Simulation summary

Task: estimate the HSE result for a S_P center in Al1 P1 [P4₂/mnm, no. 136] (on 1 of 32 sublattice sites) (remark: doubtful).
Answer: ΔE_sub 0.56 eV

Q: What does r²SCAN give for a (112) slab of Hg1 Na2 Pd9 [P4/mmm, no. 123]?
A: The surface energy σ is 1.08 J/m².

In the lab, N6 Sr1 (Fddd) shows a static permittivity of 8.3.
Q: What does r²SCAN give for N6 Sr1 [Fddd, no. 70]?
A: The low-frequency dielectric constant is 6.1.

Task: estimate the r²SCAN result for Be1 Se1 Te4 Zn4 [Imm2, no. 44] (+1.5% (001) biaxial strain) (remark: without LO-TO splitting).
Answer: highest-frequency Γ mode without LO–TO splitting 438 cm-1

Task: estimate the GGA-PBEsol result for a two-dimensional crystal of Bi1 Sb1 Se1 Te2.
Answer: average in-plane Young's modulus Y2D 57.06 N/m

Q: What does r2SCAN with HSE06 band edges give for a V_In center in Al1 In1 O3 [P6₃/mmc, no. 194]?
A: The N_unpaired (q = -2) is 1 and the N_unpaired (q = -3) is 0.00.

Q: What does r²SCAN give for Y3Bi2Te [P-3m1]?
A: The ρ(300 K) for 8 nm × 8 nm wire from r2SCAN is 59.9 micro-ohm cm.

Q: What does r2SCAN+rVV10 give for a (102) slab of ordered Mg₀.₅Zn₀.₅SiP₂ [I4̄, no. 82]?
A: The surface energy σ is 1.07 J/m².

Task: estimate the r2SCAN+rVV10 with HSE06 band edges result for α-CdP₂ (010) with a cubic LaTe (100) overlayer (remark: this method failed a lab check: a barrier's change between two metals on one substrate).
Answer: electron injection barrier 1.01 eV and hole injection barrier 1.11 eV

Task: estimate the r²SCAN result for Ag7 Al3 [Pm, no. 6].
Answer: CIE L* 88, color coordinate a* 1, b* 2 and metric chroma C*ab 3

Task: estimate the r²SCAN result for a (101) slab of Hf2 Zn1 [I4/mmm, no. 139] (terminated by a half layer of Zn over Hf).
Answer: surface energy σ 2.10 J/m²

Task: estimate the r2SCAN with spin–orbit coupling result for 1T-TiS₂ [P3̄m1, no. 164] (remark: The undoped crystal's own electrons and holes change the coefficient by 10 μV/K or more up to 10¹⁹ per cm³ at 300 K, up to 10²⁰ at 600 K and up to 10²⁰ at 900 K, and the second set's often at heavier doping and lower temperature too. Those values hang on the gap, and on giving electrons and holes the same relaxation time. r2SCAN usually makes a gap too narrow. HSE06 gives these bands a gap of 0.57 eV).
Answer: Seebeck coefficient S (undoped, DOS scattering, 300 K) 196 μV K⁻¹, Seebeck coefficient S (undoped, DOS scattering, 600 K) 115 μV K⁻¹ and Seebeck coefficient S (undoped, DOS scattering, 900 K) 98 μV K⁻¹

Q: What does r²SCAN give for In2 Pd3 Zr1 [P3̄m1, no. 164]?
A: The Zr 4d projected DOS at the Fermi level (states/eV per Zr atom) is 1.12, the Pd 4d projected DOS at the Fermi level (states/eV per Pd atom) is 0.26, the In 5s projected DOS at the Fermi level (states/eV per In atom) is 0.054 and the In 5p projected DOS at the Fermi level (states/eV per In atom) is 0.39.

Q: What does PBEsol+DMFT give for As1 Br1 Cl2 Mn3 [Pm, no. 6] (-1% (010) biaxial strain)?
A: The long-time d-shell moment in the paramagnet (maximum over sites) is 4.829 Bohr magnetons and the maximum instantaneous local moment of a d shell is 4.847 Bohr magnetons.

Task: estimate the PBEsol+DMFT result for cubic NbCo₂Sn.
Answer: long-time d-shell moment in the paramagnet (maximum over sites) 0.594 Bohr magnetons, maximum instantaneous local moment of a d shell 1.705 Bohr magnetons and mass enhancement m*/m 1.938

Task: estimate the HSE result for Mo on W's site next to a vacancy of W in 2H-WS2 [P63/mmc].
Answer: total magnetic moment in charge state 0 0 Bohr magnetons and total magnetic moment in charge state -1 1 Bohr magnetons

Task: estimate the r²SCAN result for Ge2 La1 Pt2 [P2₁/m, no. 11].
Answer: formation energy per atom -1.03 eV/atom

Q: What does r²SCAN give for Ge6 Ta2 Ti1 [C222, no. 21]?
A: The elastic tensor component C44 is 103 GPa, the elastic tensor component C55 is 103 GPa and the elastic tensor component C66 is 121 GPa.

Task: estimate the r2SCAN with spin–orbit coupling result for In2 S3 [Cc, no. 9].
Answer: hole-band spin splitting 0.00 meV and energy separation of the spin-split conduction bands 0.00 meV

Q: What does r2SCAN+rVV10 give for B2 H10 N2 [Pc, no. 7]?
A: The shear modulus is 7.5 GPa, the Young's modulus E is 19.8 GPa, the lateral contraction ratio ν is 0.32, the density ρ is 0.98 g/cm^3, the bulk modulus of elasticity is 16.6 GPa and the universal anisotropic index is 4.6.

Q: What does r²SCAN give for Ta3Ru [Immm]?
A: The minimum tantalum–ruthenium bond distance d_min is 2.77 Å.

Task: estimate the optB86b-vdW result for Bi2 Se2 Te1 [R3m, no. 160].
Answer: interlayer sliding barrier 3.70 meV/Å² and interlayer sliding barrier (at the harder gap if there are two) 3.70 meV/Å²

Task: estimate the r²SCAN result for Au1 Cu6 Ge2 [Immm, no. 71].
Answer: unscreened Drude plasma energy 5.55 eV, smallest principal Drude plasma energy ħω_p 5.13 eV, lowest plasmon excitation energy 13.47 eV, plasmonic FOM (−Re ε/Im ε) at 633 nm 0.50, absorptance averaged over the solar spectrum in the opaque limit 33 % and visible light transmittance of a 10 nm film 23 %

Task: estimate the r²SCAN result for Ba1 Pd3 Si1 [Imma, no. 74].
Answer: elastic tensor component C44 31.6 GPa, elastic tensor component C55 49.0 GPa and elastic tensor component C66 21.8 GPa